Computed values

[PET-OMat-S (machine-learned potential)] Cu7Al (No. 166): conventional cell volume (hexagonal axes, 24 atoms) = 293.7 Å³, volume per atom = 12.24 Å³
[r2SCAN] HfOsIrAl (No. 216): volume of the conventional unit cell = 245.5 Å³, number of formula units Z = 4, volume per atom = 15.34 Å³
[vdW-DF3-opt1] Mg4CuGa (I422): cell volume V = 223.3 Å³, number of formula units Z = 2
[r2SCAN] RuCuBe2 (P4/mmm): volume of the conventional unit cell (4 atoms) = 40.32 Å³, volume per atom = 10.08 Å³
[PBE+U] SrPr2CoO5 (No. 140): cell volume V (Z = 4) = 532.8 Å³
[r2SCAN] Ga3AlPSb3 (No. 25): volume of the conventional unit cell (8 atoms) = 212.8 Å³, volume per atom = 26.59 Å³
[PBEsol] TmAu2 (No. 139): unit cell volume (6 atoms) = 116.9 Å³
[r2SCAN] YAg (Pm-3m): unit cell volume (2 atoms) = 47.64 Å³